Calculated properties

HSE06 predicts that Zr on Hf's site next to a vacancy of O in HfO2 (Pca21) has a net spin moment (charge +2) of 0 μB, a net spin moment (charge +1) of 1 μB, a net spin moment (charge 0) of 0 μB, a net spin moment (charge -1) of 1 μB and a net spin moment (charge -2) of 0 μB.
HSE06 predicts that F on O's site next to Mg on Si's site in α-quartz SiO2 (P3221) (remark: the host may rearrange around F_O–Mg_Si(+2)) has a net spin moment (charge +2) of 1 μB.